DFT results

Compound; Symmetry; Case; Functional; Remark; Result; lab value
Co₂Cu₅Al; #166; substitutional Ni impurity at the Co site (Ni_Co), doped with 25% nickel; DFT (PBEsol); -; "density of states N(E) averaged over approximately EF ± 0.4 eV 0.667 states/eV per atom; DOS spin polarization near EF -38.40 %; M_tot per cell 4.721 μB; largest single-site spin moment (m_max) 1.581 μB"; -
TbZrSb(101) surface; #139; terminated by Tb over Zr; r²SCAN+rVV10; -; WF 3.49 eV; -
hafnium silicate (HfSiO₄); #65; biaxially strained by +2.4% in the (010) plane; HSE06 hybrid DFT; -; conduction-band effective mass 0.48 m_0; -
Li₇Nb₁₂O₂₄; #2; -; r2SCAN meta-GGA; -; "first-neighbor distance r(Nb–O) 2.05 Å; first-neighbor distance r(Li–O) 2.11 Å"; -
BaN2; C2/c; -; r2SCAN meta-GGA; -; "Ba-site Vzz 7.19 ×10²¹ V/m²; asymmetry parameter η of the Ba EFG tensor 0.34; size of the Ba NMR quadrupolar coupling CQ 41.0 MHz; frequency of the uppermost Ba NQR line 20.9 MHz; N-site Vzz -1.75 ×10²¹ V/m²; asymmetry parameter η of the N EFG tensor 0.99"; -
Zn2InSn2; P4/mbm; -; r2SCAN meta-GGA; -; "average Bader volume of Zn 17.1 Å³; average Bader volume of In 23.9 Å³; average Bader volume of Sn 26.1 Å³"; -
InAlAs₂; #160; substitutional Ce impurity at the In site (Ce_In); r²SCAN+rVV10 with HSE06 band edges; -; "E(0/+1) - E_VBM 0.07 eV; donor ionization energy (0/+1) 1.32 eV"; -
LaPtP; P-6m2; (11-21) surface; r2SCAN meta-GGA; -; WF 3.14 eV; -
diamond cubic silicon; #227; complex of a Zn substitutional and a N substitutional (Zn_Si–N_Si); HSE06 hybrid DFT; shallow levels aren't counted; "maximum stable charge 0 e; lowest stable net charge -1 e"; -
Ba₂Pt₄Sn₃Ge; #115; -; r2SCAN meta-GGA; -; "reflectance at a wavelength of 450 nm 43 %; reflectance at a wavelength of 550 nm 59 %; reflectance at a wavelength of 633 nm 66 %; reflectance at a wavelength of 650 nm 67 %"; -
BaCo3O6; C2/m; -; r²SCAN+U shifted to the HSE06 gap; -; "refractive index n (λ → ∞) 2.29; high-frequency dielectric constant ε∞ 5.25; refractive index n (λ = 589 nm) 2.47; static electronic birefringence 0.285; refractive-index anisotropy at 589 nm 0.385; reciprocal dispersive power 7.0"; -
CsGaTe2; Ama2; -; r2SCAN meta-GGA; -; hole conductivity effective mass (directional harmonic mean) 0.912 m_0; -
Na2Cr2US6; C2/m; -; HSE06 hybrid DFT; -; computed smallest direct gap 1.78 eV; -
O1-nickel dioxide; -; -; r²SCAN+U+rVV10; -; first-neighbor distance r(Ni–O) 1.86 Å; -
CsKNpCl₆; #163; -; r²SCAN+rVV10; -; magnetic moment on the neptunium atom 2.86 μB; -
CsMn₂PuBr₈; #148; -; r²SCAN+U+rVV10; -; E_form -1.56 eV/atom; -
Mg2P2Se6; R-3; electrons; r²SCAN + spin-orbit coupling; -; "S at carrier concentration 1e+18 cm⁻³ and T = 900 K -719 μV K⁻¹; S at carrier concentration 1e+19 cm⁻³ and T = 900 K -520 μV K⁻¹; S at carrier concentration 1e+20 cm⁻³ and T = 900 K -324 μV K⁻¹; S at carrier concentration 1e+21 cm⁻³ and T = 900 K -142 μV K⁻¹"; -
ReIr; P-6m2; -; r2SCAN meta-GGA; -; asymmetry parameter η of the Re EFG tensor 0.00; -
Cd₃BeO₄; #31; -; r²SCAN + spin-orbit coupling; The undoped crystal's own electrons and holes change the coefficient by 10 μV/K or more up to 10¹⁹ per cm³ at 900 K, and the second set's often at heavier doping and lower temperature too. Those values, of which some even have their sign reversed, hang on the gap, and on giving electrons and holes the same relaxation time. r2SCAN usually makes a gap too narrow. HSE06 gives these bands a gap of 1.84 eV; "undoped electrical conductivity over relaxation time at 600 K 0.0015 ×10¹⁸ per Ω m s; undoped electrical conductivity over relaxation time at 900 K 0.051 ×10¹⁸ per Ω m s"; -
KTmSnCl₆; #149; 119Sn Mössbauer effect; r²SCAN+rVV10; -; "isomer shift at Sn nuclei (CaSnO₃ or SnO₂ standard) 4.39 mm/s; quadrupole splitting ΔEQ of Sn -0.17 mm/s; Sn-site Vzz 2.03 ×10²¹ V/m²; asymmetry parameter η of the Sn EFG tensor 0.00"; -
BaTeF₆; #43; free holes; r²SCAN + spin-orbit coupling; The holes are so heavy that they may hop rather than move in bands, which the calculation assumes; "(PF/τ)_max (300 K) 5.7 ×10¹⁰ W/(m K² s); (PF/τ)_max (600 K) 5.3 ×10¹⁰ W/(m K² s); (PF/τ)_max (900 K) 4.8 ×10¹⁰ W/(m K² s)"; -
Ag₂GeTe₃; #44; -; r²SCAN+rVV10; -; "average Bader volume of Ag 24.9 Å³; average Bader volume of Ge 21.8 Å³; average Bader volume of Te 37.7 Å³"; -
La4Ni2GaGe4; C2/m; -; r2SCAN meta-GGA; -; "La 5d partial density of states at the Fermi level per eV per La atom 0.56; La 4f partial density of states at the Fermi level per eV per La atom 0.078; Ni 3d partial density of states at the Fermi level per eV per Ni atom 0.52; Ga 4s partial density of states at the Fermi level per eV per Ga atom 0.041; Ga 4p partial density of states at the Fermi level per eV per Ga atom 0.38; Ge 4s partial density of states at the Fermi level per eV per Ge atom 0.019"; -
CaB₂C₂; #140; -; r2SCAN meta-GGA; -; "percentage change in lattice constant a for a volume change of 1% 0.15; percent change in lattice parameter c per 1% change in volume 0.70"; -
(ZnO)₀.₆₅(GeO₂)₀.₂₅(WO₃)₀.₁ glass; -; -; r²SCAN+rVV10; a learned potential made the glass; ρ 5.42 g/cm^3; -
Ba₃CaTe₄; #13; -; r²SCAN+rVV10; -; "average Bader volume of Ba 29.2 Å³; average Bader volume of Ca 16.1 Å³; average Bader volume of Te 54.8 Å³"; -
bismuth zinc titanate (Bi₂ZnTiO₆); #143; -; r²SCAN+D4; -; E_form -1.91 eV/atom; -
Sc₃VO₆; #148; -; r²SCAN+U; -; "opposite-spin valence band edge below the VBM 2.37 eV; CBM offset between the two spin channels 1.02 eV"; -
BaFeSi₄O₁₀; #130; -; HSE06, Reuss's bound, as under hydrostatic pressure; -; bulk modulus B 82 GPa; bulk modulus = 62 GPa (gillespite I (tetragonal), single crystal, isothermal, static compression)
Ru2TiAl; P4/mmm; -; r2SCAN meta-GGA; -; "reflectance at a wavelength of 450 nm 54 %; reflectance at a wavelength of 550 nm 51 %; reflectance at a wavelength of 633 nm 47 %; reflectance at a wavelength of 650 nm 47 %"; -
CaIn₂CdCl₆; #146; -; DFT (PBEsol); doubtful; conduction-band effective mass 1.03 m_0; -
BaPd₄Al₈; #139; -; r2SCAN meta-GGA; metallic, and in good metals electrons carry most of the heat; "ratio of bulk to shear moduli (K/G) 1.67; compressional wave velocity 5.87 km/s; vt 3.39 km/s; mean sound velocity vm 3.76 km/s; Debye temperature θD 435 K; minimum lattice contribution to the thermal conductivity 1.1 W/(m K)"; -